a trigonal CaZn2P2(0001)/wolframite-type ZnWO4(010) junction was studied in r2SCAN+rVV10, where its interfacial work of separation equals 0.56 J/m², its minimum interfacial distance equals 2.17 Å and its interface dipole Δ equals 0.31 eV.

Within r2SCAN+rVV10, P4/mmm MnPt(101) on Pm-3m VIr3(111) is found to have an interfacial work of separation of 4.73 J/m², a minimum interfacial distance of 2.65 Å and a contact potential difference of -0.39 eV.